crystal	symmetry	case	theory	result
Na3CeSn2S6	No. 12	-	DFT (r2SCAN)	energy above the convex hull 69 meV/atom; energy of cohesion 3.85 eV atom⁻¹; DOS at the Fermi level 0.43 per eV per atom; unrenormalised electronic heat capacity coefficient 12.1 mJ/(mol K²); D_calc 3.81 g/cm³; ΔHf (incl. SOC) -1.224 eV atom⁻¹
Ca3Mn2CoRu3As6	F222	-	PBEsol+DMFT	electronic specific heat coefficient 83.91 mJ/(mol K²)
V2Au3Sb4	No. 194	-	DFT (r2SCAN)	energy above the convex hull 62 meV/atom; energy of cohesion 3.39 eV atom⁻¹; DOS at the Fermi level 0.38 per eV per atom; unrenormalised electronic heat capacity coefficient 8.01 mJ/(mol K²); D_calc 10.27 g/cm³; ΔHf (incl. SOC) -0.084 eV atom⁻¹
Mg4Ta2Ni3Pd3	P4/mmm	-	PBEsol+DMFT	electronic specific heat coefficient 15.22 mJ/(mol K²)
CoPO4 (cobalt(III) phosphate)	No. 20	-	r2SCAN+U	constant-volume heat capacity at 50 K 23.4 J/(mol K); constant-volume heat capacity at 100 K 45.0 J/(mol K); constant-volume heat capacity at 200 K 77.4 J/(mol K); constant-volume heat capacity at 298 K 98.4 J/(mol K); constant-volume heat capacity at 600 K 129.6 J/(mol K); constant-volume heat capacity at 1000 K 141.6 J/(mol K)
Y3AlGe2	Pnma	-	DFT (r2SCAN)	energy above the convex hull 86 meV/atom; energy of cohesion 4.76 eV atom⁻¹; DOS at the Fermi level 0.45 per eV per atom; unrenormalised electronic heat capacity coefficient 6.36 mJ/(mol K²); D_calc 5.16 g/cm³
Ir8Pd	No. 139	-	PBEsol+DMFT	electronic specific heat coefficient 22.437 mJ/(mol K²)
Ni7CuN2	No. 123	same cell size and shape as Mn7CuN2	PBEsol+DMFT	electronic specific heat coefficient 125.7 mJ/(mol K²)
elpasolite Cs2KInF6	No. 225	-	r2SCAN, harmonic	upper bound over lower bound of the lowest forbidden phonon frequency range (DFT-r2SCAN, 1 if there is none) 1.21; zero-point energy EZP from r2SCAN phonons 33.7 meV/atom; r2SCAN vibrational entropy at 298 K 374 J/(mol K)
Y2O2(SeO4)	No. 142	-	DFT (r2SCAN)	vib. entropy (50 K) 9.0 J/(mol K); vib. entropy (100 K) 39.6 J/(mol K); vib. entropy (200 K) 108.9 J/(mol K); vib. entropy (298 K) 169.2 J/(mol K); vib. entropy (600 K) 301.5 J/(mol K); vib. entropy (1000 K) 409.5 J/(mol K)
Co2Cu5Ni5	No. 12	-	PBEsol+DMFT	electronic specific heat coefficient 200.6 mJ/(mol K²)
W3V	No. 123	-	DFT (r2SCAN)	softest optical mode frequency at q = 0 (negative if unstable) 154.9 cm⁻¹; average linear CTE at room temperature 4.664 ×10⁻⁶ K⁻¹; overall Grueneisen parameter (T = 300 K) 1.601; heat capacity at constant pressure (300 K) 94.48 J/(mol K); entropy at 298.15 K 119.76 J/(mol K)
Mg6ZnGa	I4/mmm	-	DFT (r2SCAN)	energy above the convex hull 54 meV/atom; energy of cohesion 1.86 eV atom⁻¹; DOS at the Fermi level 0.36 per eV per atom; unrenormalised electronic heat capacity coefficient 6.80 mJ/(mol K²); D_calc 2.87 g/cm³
CuGaAl2O5	P21/m	-	PET-MAD, harmonic, at constant volume, on a structure that the potential relaxed and DFT didn't	MLIP harmonic CV(298 K) 156.6 J/(mol K)
PtGeSe	No. 29	-	DFT (r2SCAN)	constant-volume heat capacity at 50 K 17.4 J/(mol K); constant-volume heat capacity at 100 K 44.7 J/(mol K); constant-volume heat capacity at 200 K 64.8 J/(mol K); constant-volume heat capacity at 298 K 69.9 J/(mol K); constant-volume heat capacity at 600 K 73.5 J/(mol K); constant-volume heat capacity at 1000 K 74.4 J/(mol K)
YAgSi	No. 62	-	DFT (r2SCAN)	energy above the convex hull 16 meV/atom; energy of cohesion 4.51 eV atom⁻¹; DOS at the Fermi level 0.12 per eV per atom; unrenormalised electronic heat capacity coefficient 0.84 mJ/(mol K²); D_calc 6.21 g/cm³
Ba3Ga2Ge2	No. 71	-	DFT (r2SCAN)	energy above the convex hull 0.0 meV/atom; energy of cohesion 3.47 eV atom⁻¹; DOS at the Fermi level 0.33 per eV per atom; unrenormalised electronic heat capacity coefficient 5.46 mJ/(mol K²); D_calc 5.29 g/cm³
La4CoAu2	No. 12	-	DFT (r2SCAN)	energy above the convex hull 61 meV/atom; energy of cohesion 4.39 eV atom⁻¹; DOS at the Fermi level 0.89 per eV per atom; unrenormalised electronic heat capacity coefficient 14.77 mJ/(mol K²); D_calc 8.28 g/cm³; ΔHf (incl. SOC) -0.498 eV atom⁻¹
Mg3Rh2Au	No. 65	-	DFT (r2SCAN)	energy above the convex hull 0.0 meV/atom; energy of cohesion 3.82 eV atom⁻¹; DOS at the Fermi level 0.23 per eV per atom; unrenormalised electronic heat capacity coefficient 3.18 mJ/(mol K²); D_calc 8.53 g/cm³; ΔHf (incl. SOC) -0.580 eV atom⁻¹
TiPtGa	No. 194	-	PBEsol+DMFT	electronic specific heat coefficient 5.340 mJ/(mol K²)
TiNiPt3	No. 12	-	DFT (r2SCAN)	energy above the convex hull 74 meV/atom; energy of cohesion 5.94 eV atom⁻¹; DOS at the Fermi level 0.75 per eV per atom; unrenormalised electronic heat capacity coefficient 8.80 mJ/(mol K²); D_calc 16.04 g/cm³; ΔHf (incl. SOC) -0.648 eV atom⁻¹
LiPdCd	No. 156	-	DFT (r2SCAN)	energy above the convex hull 6 meV/atom; energy of cohesion 2.67 eV atom⁻¹; DOS at the Fermi level 0.27 per eV per atom; unrenormalised electronic heat capacity coefficient 1.89 mJ/(mol K²); D_calc 7.90 g/cm³
Cr4Al11	P-1	at 8 GPa	PBEsol+DMFT	electronic specific heat coefficient 32.17 mJ/(mol K²)
CuSn in which gold replaces 4 of 10 copper atoms	-	-	DFT (r2SCAN)	relative formation volume -2.15 %; enthalpy of formation from the elements -0.120 eV/atom; energy relative to competing phases -0.0067 eV/atom